Calculated properties

With PBE+D3, we obtain for Ga4AlP5 (I-4, no. 82) a cell volume of 416.0 Å³, a number of formula units Z of 2 and a volume per atom of 20.80 Å³.
Calculations on UTe2Cl2 (C2/m) with r2SCAN+rVV10 yield a cell volume (Z = 4) of 636.2 Å³ and a volume per atom of 31.81 Å³.
Calculations on Ni3Sb (Pm-3m, no. 221) with HSE yield a cell volume (4 atoms) of 49.88 Å³ and a volume per atom of 12.47 Å³.
Calculations on NaBiO2 (C2/c, no. 15) with r2SCAN+rVV10 yield a cell volume (Z = 4) of 240.8 Å³.